First-principles data

Task: estimate the r²SCAN+rVV10 result for SnSbBS₄ in P2₁.
Answer: electric field gradient Vzz at B 2.45 ×10²¹ V/m², asymmetry parameter of the electric field gradient at B 0.03, magnitude of the B quadrupole coupling constant 2.40 MHz and position of the highest-frequency peak in the boron NQR spectrum 1.20 MHz